{"formula": "RuCuAg", "sg": "P3m1, No. 156", "xc": "r2SCAN", "lowest zone-center optical phonon frequency (negative if imaginary) [cm^-1]": 76.27}
{"formula": "chalcopyrite copper indium selenide", "sg": "I-42d, No. 122", "case": "+0.75% biaxial strain in the (001) plane", "xc": "PET-OMat-S+D3(BJ) (machine-learned potential)", "lowest zone-center optical phonon frequency (negative if imaginary) [cm^-1]": 48.07}
{"formula": "IrScSi3", "sg": "I4mm, No. 107", "xc": "r2SCAN", "lowest zone-center optical phonon frequency (negative if imaginary) [cm^-1]": 88.50, "phonon-limited basal-plane resistivity at 300 K [μΩ-cm]": 35.91, "ρ_ph(300 K) along c [μΩ-cm]": 36.23, "electron-phonon mass enhancement parameter λ": 0.541, "mean free path l_e of conduction electrons at 300 K [nm]": 5.878}
{"formula": "AlPtLi2", "sg": "F-43m, No. 216", "xc": "optB88-vdW", "lowest zone-center optical phonon frequency (negative if imaginary) [cm^-1]": 196.2}
{"formula": "Y2GaBAs4", "sg": "Pm, No. 6", "xc": "PET-MAD-S 1.6 (machine-learned potential)", "lowest zone-center optical phonon frequency (negative if imaginary) [cm^-1]": 56.98}
{"formula": "Al2CaC2", "sg": "P-3m1, No. 164", "xc": "PBEsol", "lowest zone-center optical phonon frequency (negative if imaginary) [cm^-1]": 200.0}
{"formula": "Ga7Sb6As", "sg": "R3m", "xc": "PET-OMAD-S (machine-learned potential)", "lowest zone-center optical phonon frequency (negative if imaginary) [cm^-1]": 24.97}
{"formula": "ZnMgBeTe3", "sg": "P3m1, No. 156", "xc": "PBEsol", "lowest zone-center optical phonon frequency (negative if imaginary) [cm^-1]": 35.56, "mean electronic dielectric constant ε_∞": 7.382, "mean linear thermal expansivity at 300 K [ppm/K]": 6.534, "linear thermal expansion coefficient perpendicular to the c axis at 300 K [ppm/K]": 8.248, "linear thermal expansion coefficient parallel to the c axis at 300 K [ppm/K]": 3.106, "Grüneisen constant γ at 300 K": 0.662}